Computed values

Q: What does PBEsol give for hexagonal Co₃Si (P6₃/mmc) (+1% (101̄0) biaxial strain)?
A: The lowest optical phonon at the zone centre (negative if imaginary) is 49.39 cm⁻¹.

Task: estimate the PET-OMat-S (machine-learned potential) result for tetragonal LaAu₂Cd₂ (I4/mmm).
Answer: lowest optical phonon at the zone centre (negative if imaginary) 44.59 cm⁻¹